| Crystal | Symmetry | Method | Lowest optical phonon at the zone centre (negative if imaginary) [cm⁻¹] |
|---|---|---|---|
| AlS | P63/mmc | LDA | 26.92 |